Compound, Symmetry, experiment, Method, Vibrational entropy (50 K) [J/(mol K)], Vibrational entropy (100 K) [J/(mol K)], Vibrational entropy (200 K) [J/(mol K)], Vibrational entropy (298 K) [J/(mol K)], Vibrational entropy (600 K) [J/(mol K)], Vibrational entropy (1000 K) [J/(mol K)]
monoclinic BaSr5S6, C2/m, -, r2SCAN+rVV10, 41, 140, 305, 414, 618, 769
cubic Hg2Zn2OF6, Fd-3m, -, r²SCAN, 35, 102, 224, 316, 495, 632
Y2WO6, P42/mnm, Y2WO6 (P2/c): standard entropy 155 J/(mol K), r²SCAN, 13.5, 47.7, 121.5, 184.5, 320.4, 430.2
Li2ZnSiO4, P21/c, -, r²SCAN, 5.6, 24.0, 72.8, 120.8, 232.0, 326.4